When tetragonal CaZn9Al2 in No. 141 is calculated with r²SCAN, the electrons per atom (filled shells, Zn 3d) is 10, the band centre from the Fermi level (filled shells, Zn 3d) is -8.02 eV, the electrons per atom (filled shells, Al 3p) is 3.6 and the band centre from the Fermi level (filled shells, Al 3p) is -3.97 eV. When hole transport in orthorhombic SiP is calculated with HSE06 + SOC, the Seebeck coefficient at 300 K (doping 1e+18 per cm³) is 542 μV/K, the Seebeck coefficient at 300 K (doping 1e+19 per cm³) is 345 μV/K and the Seebeck coefficient at 300 K (doping 1e+20 per cm³) is 160 μV/K. When orthorhombic K2Pd3Se4 in No. 70 is calculated with r2SCAN+rVV10, the rms displacement at 298 K (Se, a) is 0.145 Å and the rms displacement at 298 K (Se, b) is 0.150 Å. When Ca2ZnSbAs in P21/m (at 300 K) is calculated with r2SCAN+rVV10, the median free path (heat carriers) is 21 nm, the median speed (heat carriers) is 2.1 km/s and the median lifetime (heat carriers) is 10 ps. When triclinic C14H12N2O3 in No. 2 is calculated with r2SCAN + SOC, the valence spin splitting is 0.00 meV, the valence spin splitting coefficient α is 0.00 eV Å, the conduction spin splitting is 0.00 meV and the conduction spin splitting coefficient α is 0.00 eV Å. We ran r²SCAN on hexagonal Ce2ReAl3 in No. 194 and found that its resistivity times mean free path along worst axis is 49.8 ×10⁻¹⁶ Ω m². We ran r2SCAN+rVV10 on the (100) surface of monoclinic Tl2ZrO3 in No. 11 (remark: about 0.3 eV more on a face of like energy) and found that its surface semilocal electron affinity is 3.27 eV and its surface semilocal ionisation energy is 5.03 eV. When a nanosheet of triclinic H3CdSI3 in No. 1 (2 layers thick) is calculated with HSE06+D3 (remark: doubtful), the surface electron affinity is 2.78 eV.